At the r²SCAN+rVV10 level, BaZnBiF (P4/nmm, tetragonal) shows a mean atomic volume of 24.6 A^3/atom.
According to DFT-LDA, Hf6AuSn (Pm-3) has a N(E) within ~0.4 eV of EF of 0.840 states/eV per atom.
At the HSE level, a chemically disordered alloy of WS₁.₂₅Se₀.₇₅ (P6₃/mmc, hexagonal) shows a calculated SOC-corrected band gap of 1.48 eV, a calculated smallest direct band-gap energy Eg,dir of 2.11 eV and a calculated band gap bowing parameter of 0.02 eV.
At the HSE06 + SOC level, free carriers (electrons) in Tl₂Te₃ (C2/c, monoclinic) shows a largest ratio of power factor to scattering time at 300 K of 14 ×10¹⁰ W/(m K² s), a largest ratio of power factor to scattering time at 600 K of 39 ×10¹⁰ W/(m K² s) and a largest ratio of power factor to scattering time at 900 K of 59 ×10¹⁰ W/(m K² s).
At the r²SCAN level, CoCu on amorphous HfSiO4 (remark: a learned potential made the glass) shows a vacuum WF of the gate electrode with the dielectric removed of 4.40 eV and a work of separation with slabs frozen at the interface geometry of 0.891 J/m2.
At the r²SCAN level, Mg₈In₃ (C2/m, monoclinic) shows an In 5s PDOS per atom integrated over occupied states of 1.7, a normalized first moment of the occupied In 5s projected density of states about EF of -5.61 eV, an In 5p PDOS per atom integrated over occupied states of 3.5 and a normalized first moment of the occupied In 5p projected density of states about EF of -2.66 eV.
According to r²SCAN, zircon-type PrVO₄ (at 300 kelvin) has an a-axis lattice thermal conductivity of a single 100 nm grain of 5.5 W/mK, an intragranular κ_lat along the b axis (grain size 100 nm) of 5.5 W/mK and an intragrain lattice thermal conductivity along c for a grain size of 100 nm of 7.3 W/mK.
At the r²SCAN + SOC level, free carriers (electrons) in Cu₂MgSiTe₃S (Cm, monoclinic) shows a Seebeck coefficient at 300 K and a carrier concentration of 1e+18 cm⁻³ of -412 μV K⁻¹, a Seebeck coefficient at 300 K and a carrier concentration of 1e+19 cm⁻³ of -223 μV K⁻¹, a Seebeck coefficient at 300 K and a carrier concentration of 1e+20 cm⁻³ of -83 μV K⁻¹ and a Seebeck coefficient at 300 K and a carrier concentration of 1e+21 cm⁻³ of -51 μV K⁻¹.